First-principles data

Formula; Symmetry; System; Method; Remark; Result
Be₃CdTe₄; #215; with the lattice vectors of Be₃ZnTe₄; GLLB-SC; -; calculated direct band gap 2.652 eV
Cu₂HgGeSTe₂Se; #8; -; HSE06; doubtful; calculated electronic band gap 0.51 eV
LaLiCdAs₂; #156; -0.75% biaxial strain parallel to (0001); WC; -; calculated electronic band gap 0.72 eV
TiSnO₄; #119; -; r2SCAN; -; "refractive index for light polarized perpendicular to the c axis 2.219; refractive index for light polarized along the c axis 2.158"
Ca₂NbBiO₆; #146; -; r2SCAN; -; CBM effective mass 1.60 mₑ
NaAlAs₂O₇; #14; -; r2SCAN; -; E_form -1.96 eV/atom
Hf₄Rh₅Pt; #12; -; r2SCAN; -; "mean Bader effective charge QB of Hf 1.72 e; mean Bader effective charge QB of Rh -1.11 e; mean Bader effective charge QB of Pt -1.36 e"
Ba₂Pd₄Ga₃Sn; #115; -; r2SCAN; -; "barium 5d density of states at the Fermi energy per eV per barium atom 0.49; palladium 4d density of states at the Fermi energy per eV per palladium atom 0.23; gallium 4s density of states at the Fermi energy per eV per gallium atom 0.073; gallium 4p density of states at the Fermi energy per eV per gallium atom 0.58; tin 5s density of states at the Fermi energy per eV per tin atom 0.039; tin 5p density of states at the Fermi energy per eV per tin atom 0.69"
Rb₂SrZn₃F₁₂; #166; -; HSE06; -; calculated band gap in one spin channel 8.00 eV
CdAl₄P₄Se; #160; neutral vacancy on the phosphorus sublattice (V(P)) (site 2 of 4), 40-atom simulation cell, with respect to the elemental phases; HSE06; -; energy of formation 4.49 eV
orthorhombic ZnSiO₃ pyroxene; -; -; r2SCAN; -; constant-volume specific heat capacity at 298 K 0.594 J g⁻¹ K⁻¹
Co5Ga4Ge; P4/mmm; -; r2SCAN; -; "CIELAB lightness 74; color coordinate a* -1; colour coordinate C* (CIELAB) 4"
LuRu₂; #194; -; r2SCAN; -; "shear modulus 47 GPa; Young's modulus 130 GPa"
Sr₃(BO₃)P; #194; vacancy on the phosphorus sublattice (V(P)); DD-RSH-CAM; -; "E(+3/+2) - E_VBM 0.15 eV; E_CBM - E(+3/+2) 3.42 eV; E(+2/+1) - E_VBM 1.26 eV; E_CBM - E(+2/+1) 2.31 eV; E(+1/0) - E_VBM 3.08 eV; E_CBM - E(+1/0) 0.49 eV"
MnTeSe₄; #12; -; r2SCAN+rVV10; -; incompressibility 33 GPa
D019 Fe₃Ga; -; +1.6% biaxial strain parallel to (10-10); PBEsol; without LO-TO splitting; highest-frequency Γ mode without LO–TO splitting 298 cm⁻¹